Calculated properties

DFT (r2SCAN) predicts that Al2Fe2O9Sb2 in Pbam has a M_tot of 0.00 μB per formula unit. DFT (r2SCAN) gives Mo2NiOsP2 in P-62m a net magnetic moment of 0.00 μB per formula unit. DFT (r2SCAN) predicts that Ba2S6TiV in P-3m1 has a net magnetic moment of 0.00 μB per formula unit. DFT-PBE gives B3Li12Si2 in P6/mmm a magnetic moment of 0.00 μB per formula unit. r2SCAN+rVV10 gives NSTa3W in P4mm a M_tot of 0.00 μB per formula unit. r2SCAN+rVV10 gives Sc2Mn2CSi2 in I4/mmm (remark: other calculations of this phase find no net moment) a net moment of 7.39 μB/formula unit. r2SCAN+rVV10 gives Cs2EuI2Cl2 in I4/mmm a total spin moment of 7.0 μB per formula unit. hybrid DFT (HSE06) predicts that CaCrF5 in C2/c (remark: other calculations of this phase find no net moment) has a magnetic moment of 3.00 μB per formula unit. DFT (r2SCAN) predicts that AlGaPt in F-43m has a M_tot of 0.00 μB per formula unit. optB86b-vdW+SOC gives AuCo4Lu in F-43m a magnetic moment of 5.53 μB/formula unit. r2SCAN+rVV10 gives Co2Nb in C2/m a magnetic moment of 0.00 μB/formula unit. PBEsol+SOC gives MnO6Pb2W in Fm-3m (remark: other calculations of this phase find no net moment) a magnetic moment of 4.77 μB/formula unit. DFT-PBEsol gives La4Ni5PtMn2Si8 in I-42m (remark: another spin order may be lower) a total magnetic moment of 4.75 μB per formula unit. DFT-PBEsol gives F6Li2V in P-31m a total spin moment of 1.00 μB/formula unit. r2SCAN+U predicts that O4PtTi in I41md has a total magnetic moment of 0.00 μB per formula unit. DFT (r2SCAN) gives Al3Sc4Ti in P4/mmm a total spin moment of 3.6 μB/formula unit.